Computed values

| Compound | Symmetry | Method | Bulk/shear modulus ratio | Speed of longitudinal sound waves [km/s] | Speed of sound (transverse waves) [km/s] | Average speed of sound [km/s] | T$_{Debye}$ [K] | Minimum lattice thermal conductivity [W/(m K)] |
|---|---|---|---|---|---|---|---|---|
| HoNiBi | F-43m | r2SCAN meta-GGA | 1.60 | 3.91 | 2.28 | 2.53 | 269 | 0.60 |